Calculated properties

At the r²SCAN level, Na1 Nd1 O8 S2 (P-1) shows an elastic constant C45 of 6.1 GPa, an elastic constant C46 of -0.6 GPa and an elastic constant C56 of 3.4 GPa.
At the r2SCAN+rVV10 level, C5H4O3 (P21/c) shows an elastic constant C44 of 8.1 GPa, an elastic constant C55 of 18.2 GPa, an elastic constant C66 of 12.2 GPa, an elastic constant C15 of 12.9 GPa, an elastic constant C25 of 5.0 GPa and an elastic constant C35 of 4.3 GPa.
According to r²SCAN, Ca2CuO2Cl2 (I4/mmm) has an elastic constant C11 of 183 GPa, an elastic constant C12 of 71.9 GPa, an elastic constant C13 of 33.2 GPa, an elastic constant C33 of 38.1 GPa, an elastic constant C44 of 29.2 GPa and an elastic constant C66 of 67.8 GPa.
According to r²SCAN, SrCa(O2)2 (C2/m) has an elastic constant C46 of 10.0 GPa.
At the r2SCAN+rVV10 level, C1 Se3 Ta3 (R-3) shows an elastic constant C11 of 193 GPa, an elastic constant C12 of 56.3 GPa, an elastic constant C13 of 25.2 GPa, an elastic constant C33 of 65.6 GPa, an elastic constant C44 of 14.1 GPa and an elastic constant C14 of -0.1 GPa.
According to r2SCAN+U, Na2Co(SO4)2·4H2O (P21/c) has an elastic constant C11 of 61.7 GPa, an elastic constant C12 of 27.0 GPa, an elastic constant C13 of 29.3 GPa, an elastic constant C22 of 58.3 GPa, an elastic constant C23 of 20.7 GPa and an elastic constant C33 of 76.1 GPa.
According to r²SCAN, Ga1 In1 Sr3 (Cmcm) has an elastic constant C44 of 17.0 GPa, an elastic constant C55 of 16.1 GPa and an elastic constant C66 of 18.4 GPa.
At the r²SCAN level, N4 Sc2 Ti1 Zr1 (P2/m) shows an elastic constant C46 of 6.3 GPa.